{"formula": "Mg3MnFeO5", "sg": "Cm", "xc": "PBE+U", "total spin moment per formula unit [μB]": 0.00}
{"formula": "RbKAgSeCl", "sg": "P4/nmm", "xc": "r2SCAN+rVV10", "total spin moment per formula unit [μB]": 0.00}
{"formula": "CuHfF6", "sg": "R-3", "xc": "r2SCAN meta-GGA", "remark": "another spin order may be lower", "total spin moment per formula unit [μB]": 1.00}
{"formula": "Fe2CoIr", "sg": "P4/mmm", "xc": "r2SCAN meta-GGA", "total spin moment per formula unit [μB]": 9.14}
{"formula": "NbWCN", "sg": "Pmm2", "xc": "r2SCAN meta-GGA", "total spin moment per formula unit [μB]": 0.00}
{"formula": "TiAs2", "sg": "Pnma", "xc": "r2SCAN meta-GGA", "total spin moment per formula unit [μB]": 0.00}
{"formula": "MnAuSe4", "sg": "P2/m", "xc": "r2SCAN meta-GGA", "remark": "the magnetic order is undecided", "total spin moment per formula unit [μB]": 4.00}
{"formula": "SrAl4O7", "sg": "Pnma", "xc": "r2SCAN meta-GGA", "total spin moment per formula unit [μB]": 0.00}
{"formula": "Nb3Mn2FeB4", "sg": "Pmmn", "xc": "r2SCAN meta-GGA", "total spin moment per formula unit [μB]": 0.00}
{"formula": "La5Ga2Sn2", "sg": "Cmce", "xc": "r2SCAN meta-GGA", "total spin moment per formula unit [μB]": 0.00}
{"formula": "MgNi2C", "sg": "P4/mmm", "xc": "r2SCAN meta-GGA", "total spin moment per formula unit [μB]": 0.69}
{"formula": "MnRhNiIn", "sg": "Pmmm", "xc": "DFT-LDA", "remark": "another spin order may be lower", "total spin moment per formula unit [μB]": 4.47}
{"formula": "RhB", "sg": "P-6m2", "xc": "r2SCAN meta-GGA", "total spin moment per formula unit [μB]": 0.00}
{"formula": "MnCo2Al4", "sg": "R-3m", "xc": "HSE06 hybrid DFT", "remark": "other calculations of this phase find no net moment", "total spin moment per formula unit [μB]": 3.56}
{"formula": "CsNi12CuZn9As2", "sg": "P4/mmm", "xc": "DFT (PBEsol)", "total spin moment per formula unit [μB]": 0.00}
{"formula": "Ba2NiRhO6", "sg": "P63mc", "xc": "r2SCAN+U", "total spin moment per formula unit [μB]": 0.00}
{"formula": "SiTe2", "sg": "P63mc", "xc": "r2SCAN+rVV10", "total spin moment per formula unit [μB]": 0.00}
{"formula": "Sr2LaAlO5", "sg": "P21/c", "xc": "HSE06 hybrid DFT", "total spin moment per formula unit [μB]": 0.00}
{"formula": "KGeCl3", "sg": "R3c", "xc": "r2SCAN meta-GGA", "total spin moment per formula unit [μB]": 0.00}
{"formula": "Cs4Tl3Fe2F11", "sg": "I4/mmm", "xc": "r2SCAN+U", "total spin moment per formula unit [μB]": 0.00}
{"formula": "HgTaSeS", "sg": "P3m1", "xc": "r2SCAN+rVV10", "remark": "the magnetic order is undecided", "total spin moment per formula unit [μB]": 0.21}
{"formula": "BeSi2O5", "sg": "Pnma", "xc": "r2SCAN meta-GGA", "total spin moment per formula unit [μB]": 0.00}
{"formula": "Rb3Ta3V2O14", "sg": "P31m", "xc": "r2SCAN meta-GGA", "total spin moment per formula unit [μB]": 0.00}
{"formula": "Sc3Hf3BeGe2", "sg": "P-62m", "xc": "DFT (PBEsol)", "total spin moment per formula unit [μB]": 0.00}